We ran LDA (VWN) on Sc2PdZn (Fm-3m, #225) and found that its calculated band gap is 0.00 eV.
When a-Ge35Sb21Te13S31 is calculated with r2SCAN+rVV10 (remark: a learned potential made the glass), the mass per unit volume is 4.68 g/cc.
When O(i) in BaPdTeO6 (P312, #149) is calculated with r2SCAN with HSE06 band edges, the unpaired electron number in the q = +1 state is 1 and the unpaired electron number in the q = 0 state is 0.00.
When NaCaCuF6 (P-31c, #163) is calculated with r2SCAN meta-GGA, the electron effective mass is 18.00 m_e.
We ran r2SCAN+D3(BJ)-ATM on KTlO2 (P63/mmc, #194) and found that its lowest zone-centre optic mode frequency (negative when imaginary) is 41.24 cm-1, its average electronic part of the relative permittivity is 4.512 and its static refractive index n(0) averaged over directions is 2.124.
We ran r2SCAN+rVV10 on BaSn3Te4 (Cmmm, #65) and found that its electron DOS effective mass is 0.21 m_e, its CB effective density of states at 300 K is 2.5e+18 per cm³, its energy separation between the two lowest conduction bands is 0.02 eV, its hole effective mass is 0.086 m_e, its hole DOS effective mass is 0.086 m_e and its effective density of states in the valence band at 300 K is 6.3e+17 per cm³.
We ran r2SCAN meta-GGA on BaEr2Si3O10 (P21/m) and found that its band center of the strongest IR absorption is 904 cm-1, its maximum IR mode intensity is 1801 km/mol, its infrared intensity sum is 12014 km/mol and its highest polar LO phonon frequency is 1089 cm-1.
When AgTeSeBr (P21/c, #14) is calculated with r2SCAN+rVV10, the ΔE_hull is 0.0 meV atom⁻¹, the cohesive energy (E_coh) is 2.71 eV/atom, the theoretical density is 5.73 g/cc and the formation energy per atom including spin-orbit coupling is -0.239 eV/atom.
We ran r2SCAN with spin–orbit coupling on conduction-band electrons in Ag2ZnSnTeS3 (Cm, #8) (remark: The undoped crystal's own electrons and holes change the coefficient by 10 μV/K or more up to 10¹⁸ per cm³ at 600 K and up to 10¹⁹ at 900 K, and the second set's often at heavier doping and lower temperature too. Those values hang on the gap, and on giving electrons and holes the same relaxation time. r2SCAN usually makes a gap too narrow. HSE06 gives these bands a gap of 0.89 eV) and found that its Seebeck coefficient S at T = 300 K and doping concentration 1e+18 cm⁻³ is -240 uV/K, its Seebeck coefficient S at T = 300 K and doping concentration 1e+19 cm⁻³ is -88 uV/K and its Seebeck coefficient S at T = 300 K and doping concentration 1e+20 cm⁻³ is -34 uV/K.
When barylite-1O (BaBe2Si2O7) is calculated with r2SCAN meta-GGA, the thermal-conductivity-weighted median phonon mean free path at 300 K from r2SCAN BTE calculations is 21.6 nm, the mean κ_lat at 300 K with no phonon–isotope scattering (r2SCAN phonon BTE) is 5.86 W m-1 K-1 and the r2SCAN BTE 4ph share of heat-carrying phonon scattering at T = 300 K is 5.4 %.
When the (11-20) surface of PdNi3GeSi (P3m1, #156) (7.9 Å thick film) is calculated with HSEsol, the calculated band gap is 0.00 eV.
We ran r2SCAN meta-GGA on Na3WO4Cl (P4/nmm, #129) and found that its mean Na on-site force constant is 49 N/m, its mean W on-site force constant is 1071 N/m, its mean O on-site force constant is 269 N/m and its mean Cl on-site force constant is 58 N/m.
When Ba2PdTaO6 (Fm-3m, #225) is calculated with r2SCAN meta-GGA, the magnitude of the Pd spin magnetic moment with spin-orbit coupling is 0.68 Bohr magnetons.
We ran r2SCAN+rVV10 on a-Ge16Si24Se16S44 (remark: a learned potential made the glass) and found that its mass per unit volume is 2.75 g/cc.
We ran r2SCAN meta-GGA on Ac2Pu2O7 (Fd-3m) and found that its net magnetization is 0.36 Bohr magnetons per atom.
When LaGa3Ge (Cmcm) is calculated with r2SCAN meta-GGA, the ε″ (interband, 3 eV) is 19 and the ε″ (interband, 5 eV) is 7.0.
We ran r2SCAN meta-GGA on the 57Fe Mössbauer parameters of Ti2Fe2RhIrAl2 (P-4m2, #115) and found that its site-averaged ⁵⁷Fe isomer shift δIS referenced to bcc iron is 0.23 mm/s.
We ran r2SCAN+rVV10 on Sc3SbTe2 (Immm, #71) and found that its average Bader volume per Sc atom is 12.4 Å³, its average Bader volume per Sb atom is 38.2 Å³ and its average Bader volume per Te atom is 37.8 Å³.
When FrCmSe2 (R-3m, #166) is calculated with r2SCAN+rVV10, the Cm-site μ_spin magnitude (incl. SO coupling) is 6.60 Bohr magnetons.
When CaFeOTe (P21/m, #11) ((001)-plane biaxial strain: +2%, cell clamped out of plane) is calculated with HSE06 hybrid DFT, the calculated band gap is 2.53 eV.
When potassium niobium oxide (KNbO3) (Amm2, #38) is calculated with r2SCAN-L (remark: doubtful: a reported test of magnetic order or of stability may not show what is said of it), the calculated band gap is 2.13 eV.
When Zr2Se (Pnnm, #58) is calculated with r2SCAN meta-GGA, the Zr 4d PDOS per atom integrated over occupied states is 3.2, the Zr 4d-band center vs. EF (occupied states) is -1.92 eV, the Se 4p PDOS per atom integrated over occupied states is 4.4 and the Se 4p-band center vs. EF (occupied states) is -5.50 eV.
When Mg vacancy in MgZnO2 (Pmc21) is calculated with r2SCAN with HSE06 band edges, the photoluminescence linewidth at 300 K for recombination of a conduction-band electron with the defect in charge state -1 is 0.54 eV.
We ran r2SCAN meta-GGA on ScCoAl5 (P4/mmm) (at 300 K) (remark: metallic, and in good metals electrons carry most of the heat; the lattice part leaves out scattering by electrons, so may be too high) and found that its electronic contribution to the thermal conductivity at 300 K (Wiedemann–Franz law) is 68 W m-1 K-1, its a-axis lattice thermal conductivity is 14 W m-1 K-1, its lattice contribution to the b-axis thermal conductivity is 14 W m-1 K-1 and its lattice thermal conductivity along the c axis is 11 W m-1 K-1.